Computed values

| Formula | Space group | System | Functional | Result | measured |
|---|---|---|---|---|---|
| Rb2NbO3F | Cm | - | r2SCAN | theoretical density 4.72 g/cc; cohesive energy per atom 5.26 eV per atom | - |
| LiLaO2 | P2_1/c | - | r2SCAN | theoretical density 5.64 g/cc; E_compound − E_competing phases 10 meV/atom; cohesive energy per atom 5.83 eV per atom | - |
| Ca2AuBi | Fm-3m | - | r2SCAN | theoretical density 7.43 g/cc; cohesive energy per atom 3.40 eV per atom; total density of states (TDOS) at E_F 0.00 per eV per atom | - |
| Ca2Fe3O8 | C2/m | - | r2SCAN | theoretical density 4.07 g/cc; E_compound − E_competing phases 50 meV/atom; cohesive energy per atom 5.17 eV per atom | - |
| Tl2AgCuS2 | Pccm | - | r2SCAN | theoretical density 7.87 g/cc; cohesive energy per atom 3.10 eV per atom | - |
| TmHg4Tl3 | Im-3m | - | r2SCAN | theoretical density 12.65 g/cc; total density of states (TDOS) at E_F 0.524 per eV per atom | - |
| Cs2Mg(TeO3)2 | R-3m | - | r2SCAN+rVV10 | theoretical density 5.20 g/cc; cohesive energy per atom 4.09 eV per atom | - |
| cubic BaCeO3 | - | - | r2SCAN+rVV10 | theoretical density 6.22 g/cc; E_compound − E_competing phases 51 meV/atom; cohesive energy per atom 6.45 eV per atom | BaCeO3 (perovskite type, Pnma): density 6.355 g/cm³ (X-ray cell volume) |
| AcGa2 | P6/mmm | - | r2SCAN | theoretical density 7.79 g/cc; E_compound − E_competing phases -68 meV/atom; cohesive energy per atom 3.83 eV per atom; total density of states (TDOS) at E_F 0.44 per eV per atom | - |
| RbCr4O8 | I4/m | - | r2SCAN+U | theoretical density 4.90 g/cc; E_compound − E_competing phases 19 meV/atom; total density of states (TDOS) at E_F 0.21 per eV per atom | - |
| LiRhSi | P63/mmc | - | r2SCAN | theoretical density 5.97 g/cc; cohesive energy per atom 4.52 eV per atom; total density of states (TDOS) at E_F 0.44 per eV per atom | - |
| stumpflite (PtSb) | - | - | r2SCAN | theoretical density 12.59 g/cc; E_compound − E_competing phases 12 meV/atom; cohesive energy per atom 4.54 eV per atom; total density of states (TDOS) at E_F 0.45 per eV per atom | - |
| Ag2Se | P63/m | - | r2SCAN | theoretical density 5.71 g/cc; E_compound − E_competing phases 77 meV/atom; cohesive energy per atom 2.81 eV per atom | Ag2Se (P212121): density 8 g/cm³, cohesive energy 2.91 eV per atom (heats of formation) |
| Fe2O(AsO4) | I41/amd | - | r2SCAN | theoretical density 4.58 g/cc; E_compound − E_competing phases 56 meV/atom; cohesive energy per atom 4.78 eV per atom; total density of states (TDOS) at E_F 0.12 per eV per atom | - |
| Ni12Ge3Si3C | Pm | spin-paired calculation | r2SCAN | theoretical density 7.96 g/cc; cohesive energy per atom 4.92 eV per atom; total density of states (TDOS) at E_F 0.303 per eV per atom | - |
| OsGe2 | P4/mmm | - | r2SCAN | theoretical density 11.33 g/cc; cohesive energy per atom 5.17 eV per atom; total density of states (TDOS) at E_F 0.14 per eV per atom | OsGe2 (monoclinic, C2/m): density 11.1 g/cm³ (pycnometric) |
| Na2HfSe3 | C2/c | - | r2SCAN+rVV10 | theoretical density 5.49 g/cc; E_compound − E_competing phases -130 meV/atom; cohesive energy per atom 4.37 eV per atom | - |
| AgAuF4 | P4/mcc | - | r2SCAN | theoretical density 6.98 g/cc; E_compound − E_competing phases 51 meV/atom; cohesive energy per atom 2.87 eV per atom | - |
| CrHfTaO6 | P42nm | - | PBE | theoretical density 8.02 g/cc; E_compound − E_competing phases 28 meV/atom; cohesive energy per atom 6.94 eV per atom | - |
| defect chalcopyrite ZnGa2Se4 | I-4 | - | rev-vdW-DF2 | theoretical density 5.10 g/cc; E_compound − E_competing phases -26 meV/atom | density 5.21 g/cm³ (defect chalcopyrite, structure type marked uncertain) |
| AgGaSiSe4 | I-4 | - | r2SCAN | theoretical density 4.99 g/cc; E_compound − E_competing phases 2 meV/atom | AgGaSiSe4 (orthorhombic): density 5.003 g/cm³ (180 K, calculated from X-ray cell) |
| PtI2 | C2/m | - | r2SCAN+rVV10 | theoretical density 7.39 g/cc; cohesive energy per atom 3.13 eV per atom | PtI2 (P21/c): density 7.65 g/cm³; PtI2 (phase not stated): cohesive energy 2.87 eV per atom (heats of formation) |
| Sr2CuO3 | Immm | - | r2SCAN+rVV10 | theoretical density 5.55 g/cc; E_compound − E_competing phases -35 meV/atom; cohesive energy per atom 5.14 eV per atom | - |
| Li5BO4 | Pmmn | - | r2SCAN | theoretical density 2.29 g/cc; E_compound − E_competing phases 50 meV/atom; cohesive energy per atom 4.78 eV per atom | - |
| Nb4MoC5 | I4/m | - | PBE | theoretical density 7.89 g/cc; E_compound − E_competing phases 80 meV/atom; cohesive energy per atom 7.76 eV per atom; total density of states (TDOS) at E_F 0.41 per eV per atom | - |
| YPdSi3 | I4mm | - | r2SCAN | theoretical density 5.39 g/cc; E_compound − E_competing phases 106 meV/atom; cohesive energy per atom 5.05 eV per atom; total density of states (TDOS) at E_F 0.30 per eV per atom | - |
| suredaite (PbSnS3) | - | - | r2SCAN+rVV10 | theoretical density 5.96 g/cc; E_compound − E_competing phases -17 meV/atom; cohesive energy per atom 3.76 eV per atom | density 6.01 g/cm³ (orthorhombic, calculated from X-ray cell) |
| Hf2N2Te | Fmm2 | - | r2SCAN | theoretical density 9.59 g/cc; E_compound − E_competing phases 102 meV/atom; cohesive energy per atom 6.47 eV per atom | - |
| La3ScO6 | R-3 | - | r2SCAN | theoretical density 5.61 g/cc; E_compound − E_competing phases 44 meV/atom; cohesive energy per atom 7.00 eV per atom | - |
| TaSbO4F2 | I2_12_12_1 | - | r2SCAN | theoretical density 4.66 g/cc; cohesive energy per atom 5.41 eV per atom | - |
| La2IrAs | Fm-3m | - | optB86b-vdW | theoretical density 9.36 g/cc; total density of states (TDOS) at E_F 0.03 per eV per atom | - |
| Pd3Bi2S2 | I2_13 | - | r2SCAN+rVV10 | theoretical density 9.20 g/cc; E_compound − E_competing phases 1 meV/atom; cohesive energy per atom 3.91 eV per atom; total density of states (TDOS) at E_F 0.22 per eV per atom | - |